Simulation summary

Ir₄AlIn₂Sn₃ (space group P2/m, no. 10) by PET-OMat-S (machine-learned potential) => cell volume 193.2 Å³, number of atoms in the cell 10, volume per atom 19.32 Å³
Ce2N (space group R-3m) by r2SCAN => conventional cell volume (hexagonal axes, 9 atoms) 211.7 Å³